Simulation summary

Task: estimate the r2SCAN+rVV10 result for AgSnTe3 (space group C2/m).
Answer: shortest Ag–Te bond length 2.79 angstrom, shortest Sn–Te bond length 2.80 angstrom and nearest-neighbour Te–Te distance 2.80 angstrom

Task: estimate the r²SCAN result for AgSiF5 (space group C2/c).
Answer: shortest Si–F bond length 1.66 angstrom and shortest Ag–F bond length 2.53 angstrom

Task: estimate the r²SCAN result for Ca6AgIn (space group I4/mmm).
Answer: shortest Ca–Ag bond length 3.26 angstrom, shortest Ca–In bond length 3.26 angstrom and nearest-neighbour Ca–Ca distance 3.58 angstrom

Task: estimate the r2SCAN+rVV10 result for CsLi2TlCl6 (space group Cm).
Answer: shortest Li–Cl bond length 2.34 angstrom, shortest Tl–Cl bond length 2.52 angstrom and shortest Cs–Cl bond length 3.57 angstrom

Task: estimate the r2SCAN+rVV10 result for CsRbK2OCl2 (space group I4mm).
Answer: shortest K–O bond length 2.55 angstrom, shortest Rb–O bond length 2.65 angstrom, shortest Cs–O bond length 2.73 angstrom and shortest K–Cl bond length 3.34 angstrom

Task: estimate the r²SCAN result for ScRhIr2B (space group P4/mmm).
Answer: shortest Ir–B bond length 2.05 angstrom, shortest Rh–B bond length 2.06 angstrom and shortest Sc–Rh bond length 2.90 angstrom

Task: estimate the r²SCAN result for Ti3Ni12Zn (space group P4/mmm).
Answer: shortest Ti–Ni bond length 2.49 angstrom, nearest-neighbour Ni–Ni distance 2.50 angstrom and shortest Ni–Zn bond length 2.50 angstrom

Task: estimate the r2SCAN+U result for Ac2CoFeO6 (space group P4/mmm).
Answer: shortest Co–O bond length 1.93 angstrom, shortest Fe–O bond length 1.97 angstrom and shortest Ac–O bond length 2.77 angstrom

Task: estimate the r²SCAN result for Sc4CoGa12 (space group Im-3m).
Answer: shortest Co–Ga bond length 2.33 angstrom, nearest-neighbour Ga–Ga distance 2.73 angstrom and shortest Sc–Ga bond length 2.91 angstrom

Q: What does r2SCAN+rVV10 give for K5AuO2At2 (space group Pbam)?
A: The shortest Au–O bond length is 2.03 angstrom, the shortest K–O bond length is 2.65 angstrom and the shortest K–At bond length is 3.56 angstrom.

Task: estimate the r2SCAN+rVV10 result for La4SnAsTe2 (space group P2/m).
Answer: shortest La–As bond length 3.11 angstrom, shortest La–Sn bond length 3.16 angstrom and shortest La–Te bond length 3.26 angstrom

Q: What does r²SCAN give for Zr4GaSb (space group P4/mcc)?
A: The nearest-neighbour Ga–Ga distance is 2.82 angstrom, the nearest-neighbour Sb–Sb distance is 2.82 angstrom and the shortest Zr–Ga bond length is 2.87 angstrom.

Task: estimate the r²SCAN result for Pt2CoGe (space group Fmmm).
Answer: shortest Co–Ge bond length 2.41 angstrom and shortest Pt–Ge bond length 2.52 angstrom

Q: What does r2SCAN+rVV10 give for NaBr7 (space group P-1)?
A: The nearest-neighbour Br–Br distance is 2.42 angstrom and the shortest Na–Br bond length is 2.87 angstrom.

Task: estimate the r2SCAN+U result for Cs3K3CoF8 (space group C2/m).
Answer: shortest Co–F bond length 2.10 angstrom, shortest K–F bond length 2.61 angstrom and shortest Cs–F bond length 2.91 angstrom

Task: estimate the r2SCAN+rVV10 result for Ba2AuP (space group Fm-3m).
Answer: shortest Ba–Au bond length 3.39 angstrom and shortest Ba–P bond length 3.39 angstrom

Task: estimate the r²SCAN result for TmTiO3Cl (space group C2/m).
Answer: shortest Ti–O bond length 1.84 angstrom, shortest Tm–O bond length 2.13 angstrom and shortest Tm–Cl bond length 2.77 angstrom

Task: estimate the r2SCAN+U result for Sr2NiRhO6 (space group Fm-3m).
Answer: shortest Rh–O bond length 1.92 angstrom, shortest Ni–O bond length 2.00 angstrom and shortest Sr–O bond length 2.77 angstrom

Q: What does r²SCAN give for Li3GaN2 (space group Ia-3)?
A: The shortest Ga–N bond length is 1.95 angstrom and the shortest Li–N bond length is 2.06 angstrom.

Task: estimate the r²SCAN result for Na3Y2(BO3)3 (space group Amm2).
Answer: shortest B–O bond length 1.36 angstrom, shortest Na–O bond length 2.29 angstrom and shortest Y–O bond length 2.31 angstrom

Q: What does r2SCAN+rVV10 give for CsCdPuS3 (space group Cmcm)?
A: The shortest Cd–S bond length is 2.48 angstrom, the shortest Pu–S bond length is 2.82 angstrom and the shortest Cs–S bond length is 3.49 angstrom.

Task: estimate the r²SCAN result for TbCoSi2 (space group Cmcm).
Answer: shortest Co–Si bond length 2.21 angstrom and shortest Tb–Si bond length 3.02 angstrom

Q: What does r2SCAN+rVV10 give for LiPb2GaBr6 (space group R3)?
A: The shortest Li–Br bond length is 2.71 angstrom, the shortest Ga–Br bond length is 2.95 angstrom and the shortest Pb–Br bond length is 3.01 angstrom.

Q: What does r2SCAN+rVV10 give for Ce2NiSiI2 (space group P3m1)?
A: The shortest Ni–Si bond length is 2.42 angstrom, the shortest Ce–Ni bond length is 3.02 angstrom, the shortest Ce–Si bond length is 3.02 angstrom and the shortest Ce–I bond length is 3.25 angstrom.